Computed values

r2SCAN+U predicts that LaCe2O4I (P4/mmm) has a ΔE_hull of 27 meV atom⁻¹ and a theoretical density of 6.11 g/cm^3.
r2SCAN+rVV10 gives C32H16Cl2N8Sn (No. 2) a ΔE_hull of 215 meV atom⁻¹, a cohesive energy (E_coh) of 5.57 eV/atom, a theoretical density of 1.84 g/cm^3 and a formation energy per atom including spin-orbit coupling of -0.001 eV/atom.
r2SCAN+U predicts that UKBr5 (No. 15) has a ΔE_hull of 39 meV atom⁻¹ and a theoretical density of 3.99 g/cm^3.
r2SCAN+rVV10 gives InScSr2Te5 (No. 36) a ΔE_hull of 27 meV atom⁻¹, a cohesive energy (E_coh) of 3.99 eV/atom, a theoretical density of 5.46 g/cm^3 and a formation energy per atom including spin-orbit coupling of -1.397 eV/atom.
r²SCAN gives CsAs3O8 (No. 15) a ΔE_hull of 0.0 meV atom⁻¹, a cohesive energy (E_coh) of 4.12 eV/atom and a theoretical density of 4.56 g/cm^3.
r2SCAN+U gives TiVO4 (Pmn21) a ΔE_hull of 28 meV atom⁻¹ and a theoretical density of 3.99 g/cm^3.
r2SCAN+U+rVV10 predicts that Cs2CrCl2F4 (I4/mmm) has a ΔE_hull of 51 meV atom⁻¹ and a theoretical density of 3.93 g/cm^3.
r2SCAN+rVV10 predicts that ZrRb2IBr5 (No. 107) has a ΔE_hull of 8 meV atom⁻¹, a cohesive energy (E_coh) of 3.61 eV/atom, a theoretical density of 4.18 g/cm^3 and a formation energy per atom including spin-orbit coupling of -1.771 eV/atom.